- CaCu<sub>2</sub>Au<sub>10</sub> in Fmmm: r²SCAN energy above hull 17 meV/atom, cohesive energy 3.61 eV/atom, states at Fermi level 0.27 per eV per atom, unenhanced Sommerfeld coefficient 8.3 mJ/(mol K²), density 15.17 g/cm³, formation energy with spin-orbit coupling -0.215 eV/atom
- Ba<sub>2</sub>CuZn<sub>3</sub>Sn<sub>4</sub> in P-4m2: r²SCAN energy above hull 38 meV/atom, cohesive energy 2.97 eV/atom, states at Fermi level 0.27 per eV per atom, unenhanced Sommerfeld coefficient 6.3 mJ/(mol K²), density 6.70 g/cm³, formation energy with spin-orbit coupling -0.431 eV/atom